Formula & Space group & Theory & Remark & Mean electron effective mass [m_e] \\
\hline
cubic Ba$_{3}$GeO$_{5}$ & P$\bar{4}$3m & PBEsol & - & 0.40 \\
BaMnCl4 & I41/amd & r2SCAN+U+rVV10 & - & 2.80 \\
orthorhombic MgN$_{2}$Ti & Pmmn & EV93 & doubtful & 0.41 \\
rhombohedral ordered Hg$_{0.5}$Zn$_{0.5}$S & R3m & r2SCAN & - & 0.10 \\
trigonal HgMg$_{2}$S$_{6}$Zn$_{3}$ & P3m1 & HSEsol & - & 0.21 \\
SrIn2Se4 & I422 & BEEF-vdW & - & 0.22 \\
K3CaNi2F9 & P-3m1 & r2SCAN+U & - & 22.00 \\
monoclinic Cl$_{3}$La$_{2}$O & C2/m & r2SCAN+rVV10 & - & 5.60 \\